Crystal & Symmetry & Functional & Result \\
\hline
Zr$_{3}$Cu$_{3}$SiGe$_{2}$ & #189 & r²SCAN & unit cell volume (9 atoms) 143.7 Å³ \\
TaNb$_{3}$ & #10 & optB88-vdW & unit cell volume (4 atoms) 72.98 Å³ \\
stannite Cu$_{2}$ZnGeSe$_{4}$ & - & MS2 & unit cell volume 343.8 Å³; number of formula units Z 2 \\
Ba$_{3}$Mn$_{4}$Hg$_{2}$As$_{4}$ & #12 & r²SCAN & unit cell volume 656.0 Å³; number of atoms in the cell 26 \\
C$_{28}$H$_{24}$N$_{2}$O$_{4}$S$_{4}$ & #2 & r2SCAN+D3(BJ) & unit cell volume 623.8 Å³; number of formula units Z 1; volume per atom 10.06 Å³ \\
WAs$_{2}$ & #12 & HISS & unit cell volume 191.0 Å³; number of atoms in the cell 12; volume per atom 15.92 Å³ \\
K2CdBr2Cl2 & C2/m & LDA & unit cell volume (14 atoms) 392.8 Å³ \\
InGaS3 & C2/m & PET-OMAD-S (machine-learned potential) & unit cell volume (Z = 4) 429.0 Å³ \\